DFT results

compound  space group  theory  result
orthorhombic CsNa₃P₄O₁₂·4H₂O  Imm2, #44  r2SCAN  unit cell volume 775.7 Å³; number of atoms in the cell 64; volume per atom 12.12 Å³
hexagonal Lu₃NiGa₂Al₃  P6̄2m, #189  SevenNet-l3i5 (machine-learned potential)  unit cell volume 168.9 Å³; number of atoms in the cell 9
rhombohedral PbCd₄S₃Se₂  R3m, #160  r2SCAN  unit cell volume (hexagonal axes, Z = 3) 853.6 Å³
D023-ZrGa₃  -  vdW-DF-cx  unit cell volume 270.6 Å³; number of atoms in the cell 16
Li3AlSe3  Pm  r2SCAN  unit cell volume 582.1 Å³; number of atoms in the cell 28; volume per atom 20.79 Å³
monoclinic Rh₂IrAl₈  Cm, #8  r2SCAN  unit cell volume (22 atoms) 339.7 Å³
orthorhombic MoTi₃NiSi₇  Pmm2, #25  r2SCAN  unit cell volume (Z = 1) 182.4 Å³
orthorhombic HfOBr₂  Imm2, #44  r2SCAN  unit cell volume (Z = 2) 205.6 Å³
tetragonal RbMnI₂Cl  P4/mmm, #123  r2SCAN+U+rVV10  unit cell volume (Z = 1) 169.7 Å³
V5Ru4Co  P4/mmm  PBEsol  unit cell volume (Z = 1) 128.0 Å³
trigonal GaIn₅P₃As₃  P3m1, #156  PET-OMat-S (machine-learned potential)  unit cell volume 325.0 Å³; number of atoms in the cell 12
BiSbTe3  R3m  r2SCAN+rVV10  unit cell volume (hexagonal axes) 509.3 Å³; number of atoms in the cell 15